| compound | space group | case | theory | remark | result |
|---|---|---|---|---|---|
| YH₂Cl | #166 | - | r2SCAN+rVV10 | - | mean atoms-in-molecules (AIM) charge on Y 2.02 e; mean atoms-in-molecules (AIM) charge on H -0.65 e; mean atoms-in-molecules (AIM) charge on Cl -0.72 e |
| LaCu₂Al₁₀ | #69 | - | r²SCAN | metallic, and in good metals electrons carry most of the heat | bulk modulus divided by modulus of rigidity 2.05; longitudinal wave speed cL 5.99 km/s; speed of sound (transverse waves) 3.26 km/s; mean sound speed 3.63 km/s; Debye temp. 423 K; κL,min 1.1 W/m-K |
| LiNbO₂ | #194 | - | r²SCAN | - | orientation-averaged linear CTE (100 K) 3.5 ppm/°C; orientation-averaged linear CTE (200 K) 8.9 ppm/°C; orientation-averaged linear CTE (300 K) 11.5 ppm/°C; orientation-averaged linear CTE (400 K) 12.8 ppm/°C; orientation-averaged linear CTE (500 K) 13.4 ppm/°C; orientation-averaged linear CTE (700 K) 14.0 ppm/°C |
| FeCo5 | P4/mmm | (110) surface, 3.5 Å film | r²SCAN | doubtful: it includes the strain energy of another functional's geometry | surface formation energy 2.44 J/m² |